Computed values

Pd(111)/1L-BiOCl contact by r²SCAN+rVV10 with HSE06 band edges (remark: this method failed a lab check: a barrier's change between two contacts, against spectra) => Schottky barrier to the valence band 3.458 eV
amorphous SiO2/V3Ba interface by r²SCAN with HSE06 band edges (remark: a learned potential made the glass; doubtful) => Schottky barrier to the valence band 6.543 eV